First-principles data

monoclinic H1 Li1 O3 P1 Tl1 (space group C2, no. 5), p-type transport by r2SCAN+SOC => highest power factor over relaxation time (300 K) 25 ×10¹⁰ W/(m K² s), highest power factor over relaxation time (600 K) 40 ×10¹⁰ W/(m K² s), highest power factor over relaxation time (900 K) 45 ×10¹⁰ W/(m K² s)
In7GaO12 (space group C2/c), holes by r2SCAN+SOC (remark: The holes are so heavy that they may hop rather than move in bands, which the calculation assumes) => highest power factor over relaxation time (300 K) 13 ×10¹⁰ W/(m K² s), highest power factor over relaxation time (600 K) 16 ×10¹⁰ W/(m K² s), highest power factor over relaxation time (900 K) 16 ×10¹⁰ W/(m K² s)
tetragonal Ba1 O5 Pd1 Y2 (space group P4/mbm, no. 127), p-type transport by r2SCAN+SOC => highest power factor over relaxation time (300 K) 29 ×10¹⁰ W/(m K² s), highest power factor over relaxation time (600 K) 41 ×10¹⁰ W/(m K² s), highest power factor over relaxation time (900 K) 43 ×10¹⁰ W/(m K² s)
tetragonal ordered CuGa$_{0.5}$Al$_{0.5}$S$_{2}$ (space group I$\bar{4}$2m, no. 121), negative charge carriers (e⁻) by r2SCAN+SOC => highest power factor over relaxation time (300 K) 4.1 ×10¹⁰ W/(m K² s), highest power factor over relaxation time (600 K) 15 ×10¹⁰ W/(m K² s), highest power factor over relaxation time (900 K) 32 ×10¹⁰ W/(m K² s)
weberite-type Na$_{2}$Te$_{2}$O$_{7}$, negative charge carriers (e⁻) by r2SCAN+SOC => highest power factor over relaxation time (300 K) 2.8 ×10¹⁰ W/(m K² s), highest power factor over relaxation time (600 K) 7.6 ×10¹⁰ W/(m K² s), highest power factor over relaxation time (900 K) 14 ×10¹⁰ W/(m K² s)
tetragonal Ag1 F1 Sr1 Te1 (space group P4/nmm, no. 129), negative charge carriers (e⁻) by r2SCAN+SOC => highest power factor over relaxation time (300 K) 2.0 ×10¹⁰ W/(m K² s), highest power factor over relaxation time (600 K) 5.5 ×10¹⁰ W/(m K² s), highest power factor over relaxation time (900 K) 9.6 ×10¹⁰ W/(m K² s)
monoclinic Mg1 Na4 Se6 Si2 (space group C2, no. 5), p-type transport by HSE06+SOC => highest power factor over relaxation time (300 K) 11 ×10¹⁰ W/(m K² s), highest power factor over relaxation time (600 K) 18 ×10¹⁰ W/(m K² s), highest power factor over relaxation time (900 K) 20 ×10¹⁰ W/(m K² s)
stage-1 RbC$_{8}$, negative charge carriers (e⁻) by HSE06+SOC => highest power factor over relaxation time (600 K) 3.9 ×10¹⁰ W/(m K² s), highest power factor over relaxation time (900 K) 9.0 ×10¹⁰ W/(m K² s)
half-Heusler ScNiSb, negative charge carriers (e⁻) by r2SCAN+SOC (remark: The undoped crystal's own electrons and holes change the coefficient by 10 μV/K or more up to 10¹⁸ per cm³ at 300 K, up to 10¹⁹ at 600 K and up to 10²⁰ at 900 K, and the second set's often at heavier doping and lower temperature too. Those values, of which some even have their sign reversed, hang on the gap, and on giving electrons and holes the same relaxation time. HSE06 gives these bands a gap of 0.35 eV) => highest power factor over relaxation time (300 K) 21 ×10¹⁰ W/(m K² s), highest power factor over relaxation time (600 K) 54 ×10¹⁰ W/(m K² s), highest power factor over relaxation time (900 K) 91 ×10¹⁰ W/(m K² s)
In2Se5 (space group Cc), electrons by r2SCAN+SOC => highest power factor over relaxation time (with a coefficient of at least 100 microvolt per K, 300 K) 2.5 ×10¹⁰ W/(m K² s), highest power factor over relaxation time (with a coefficient of at least 100 microvolt per K, 600 K) 8.2 ×10¹⁰ W/(m K² s), highest power factor over relaxation time (with a coefficient of at least 100 microvolt per K, 900 K) 20 ×10¹⁰ W/(m K² s)
Zn3TeS2 (space group Cc), electrons by HSE06+SOC => highest power factor over relaxation time (300 K) 1.7 ×10¹⁰ W/(m K² s), highest power factor over relaxation time (600 K) 4.5 ×10¹⁰ W/(m K² s), highest power factor over relaxation time (900 K) 8.1 ×10¹⁰ W/(m K² s)
tetragonal As4 Be1 Si2 Zn1 (space group I$\bar{4}$, no. 82), negative charge carriers (e⁻) by r2SCAN+SOC => highest power factor over relaxation time (300 K) 13 ×10¹⁰ W/(m K² s), highest power factor over relaxation time (600 K) 36 ×10¹⁰ W/(m K² s), highest power factor over relaxation time (900 K) 74 ×10¹⁰ W/(m K² s)
15R-ZnS, negative charge carriers (e⁻) by HSE06+SOC => highest power factor over relaxation time (300 K) 1.8 ×10¹⁰ W/(m K² s), highest power factor over relaxation time (600 K) 5.1 ×10¹⁰ W/(m K² s), highest power factor over relaxation time (900 K) 9.0 ×10¹⁰ W/(m K² s)
TbIrSi3 (space group I4mm), holes by r2SCAN+SOC (remark: The undoped crystal's own electrons and holes change the coefficient by 10 μV/K or more up to 10²¹ per cm³ at 300 K, up to 10²¹ at 600 K and up to 10²¹ at 900 K, and the second set's often at heavier doping and lower temperature too. Those values hang on the overlap, and on giving electrons and holes the same relaxation time. In the DFT code and without spin-orbit coupling, HSE06 gives these bands no gap) => highest power factor over relaxation time (300 K) 0.33 ×10¹⁰ W/(m K² s), highest power factor over relaxation time (600 K) 0.81 ×10¹⁰ W/(m K² s), highest power factor over relaxation time (900 K) 1.2 ×10¹⁰ W/(m K² s)
monoclinic ordered Mg$_{0.5}$Cd$_{0.5}$Te$_{0.75}$Se$_{0.25}$ (space group C2, no. 5), negative charge carriers (e⁻) by r2SCAN+SOC => highest power factor over relaxation time (300 K) 1.6 ×10¹⁰ W/(m K² s), highest power factor over relaxation time (600 K) 4.4 ×10¹⁰ W/(m K² s), highest power factor over relaxation time (900 K) 7.9 ×10¹⁰ W/(m K² s)
(NH4)2NaGaF6 (space group Fm-3m), electrons by HSE06+SOC => highest power factor over relaxation time (300 K) 3.1 ×10¹⁰ W/(m K² s), highest power factor over relaxation time (600 K) 8.6 ×10¹⁰ W/(m K² s), highest power factor over relaxation time (900 K) 16 ×10¹⁰ W/(m K² s)
K2NiF4-type Ba$_{2}$SnO$_{4}$, negative charge carriers (e⁻) by r2SCAN+SOC => highest power factor over relaxation time (with a coefficient of at least 100 microvolt per K, 900 K) 13 ×10¹⁰ W/(m K² s)
rhombohedral Mg1 S1 (space group R3m, no. 160), negative charge carriers (e⁻) by r2SCAN+SOC => highest power factor over relaxation time (with a coefficient of at least 100 microvolt per K, 600 K) 6.0 ×10¹⁰ W/(m K² s), highest power factor over relaxation time (with a coefficient of at least 100 microvolt per K, 900 K) 12 ×10¹⁰ W/(m K² s)
α-RbN$_{3}$, p-type transport by HSE06+SOC => highest power factor over relaxation time (300 K) 10 ×10¹⁰ W/(m K² s), highest power factor over relaxation time (600 K) 20 ×10¹⁰ W/(m K² s), highest power factor over relaxation time (900 K) 22 ×10¹⁰ W/(m K² s)
Ba5Si8O21 (space group C2/c), electrons by r2SCAN+SOC => highest power factor over relaxation time (300 K) 2.9 ×10¹⁰ W/(m K² s), highest power factor over relaxation time (600 K) 7.1 ×10¹⁰ W/(m K² s), highest power factor over relaxation time (900 K) 11 ×10¹⁰ W/(m K² s)
Cs$_{2}$NaErF$_{6}$ double perovskite, negative charge carriers (e⁻) by r2SCAN+SOC => highest power factor over relaxation time (300 K) 2.8 ×10¹⁰ W/(m K² s), highest power factor over relaxation time (600 K) 7.7 ×10¹⁰ W/(m K² s), highest power factor over relaxation time (900 K) 14 ×10¹⁰ W/(m K² s)
NdSF (space group P4/nmm), electrons by HSE06 => highest power factor over relaxation time (300 K) 3.0 ×10¹⁰ W/(m K² s), highest power factor over relaxation time (600 K) 8.5 ×10¹⁰ W/(m K² s), highest power factor over relaxation time (900 K) 15 ×10¹⁰ W/(m K² s)
BiB2O4F (space group P32), holes by r2SCAN+SOC (remark: The holes are so heavy that they may hop rather than move in bands, which the calculation assumes) => highest power factor over relaxation time (300 K) 14 ×10¹⁰ W/(m K² s), highest power factor over relaxation time (600 K) 20 ×10¹⁰ W/(m K² s), highest power factor over relaxation time (900 K) 21 ×10¹⁰ W/(m K² s)
monoclinic Al2 Mg3 N4 (space group C2/c, no. 15), negative charge carriers (e⁻) by HSE06+SOC => highest power factor over relaxation time (300 K) 2.2 ×10¹⁰ W/(m K² s), highest power factor over relaxation time (600 K) 6.1 ×10¹⁰ W/(m K² s), highest power factor over relaxation time (900 K) 11 ×10¹⁰ W/(m K² s)